Calculated properties

We ran r²SCAN on Sc3Ti3N5 (space group Cm) and found that its total magnetic moment is 0.00 μB per formula unit.

When monoclinic MnSc4 (space group C2/m) is calculated with r²SCAN, the total magnetic moment per formula unit is 0.00 Bohr magnetons.

We ran r²SCAN on orthorhombic CaGa3NaP4 (space group Pmm2) and found that its magnetic moment per formula unit is 0.00 μB.

When ThIr2Si2 (space group P4/nmm) is calculated with r²SCAN, the magnetic moment is 0.00 μB/formula unit.

We ran HSE06+D3 on CdAl4As4Se (space group R3m) and found that its total magnetic moment per formula unit is 0.00 μB.

We ran rev-vdW-DF2 on orthorhombic GeNi5 (space group Cmmm) and found that its magnetic moment is 0.63 μB/formula unit.

When V2SSe3 (space group Pmm2) is calculated with HSE (remark: another spin order may be lower), the magnetic moment per formula unit is 2.00 μB.

When tetragonal CoNiPt (space group I4mm) is calculated with r²SCAN, the magnetic moment per formula unit is 3.0 μB.